Simulation summary

| formula | space group | method | CV at 50 K [J/(mol K)] | CV at 100 K [J/(mol K)] | CV at 200 K [J/(mol K)] | CV at 298 K [J/(mol K)] | CV at 600 K [J/(mol K)] | CV at 1000 K [J/(mol K)] |
|---|---|---|---|---|---|---|---|---|
| MnPt4 | I4/m | DFT (r2SCAN) | 51.0 | 94.0 | 115.5 | 120.5 | 123.5 | 124.5 |